Calculated properties

FrK3I4 (Cmmm) | PBEsol | transverse sound velocity vt of the polycrystalline aggregate: 1.201 km s⁻¹ | ΘD (elastic): 110.5 K
hexagonal VAuAl (P63/mmc) | HSE06 (remark: not the ground state) | transverse sound velocity vt of the polycrystalline aggregate: 2.617 km s⁻¹ | ΘD (elastic): 344.2 K
orthorhombic Zn2Cd3S2Te3 (Imm2) | PET-MAD-S 1.6 (machine-learned potential) | transverse sound velocity vt of the polycrystalline aggregate: 1.838 km s⁻¹ | ΘD (elastic): 201.4 K
Y6LuGaO (F-43m) | SevenNet-l3i5 (machine-learned potential) | transverse sound velocity vt of the polycrystalline aggregate: 1.480 km s⁻¹ | ΘD (elastic): 168.8 K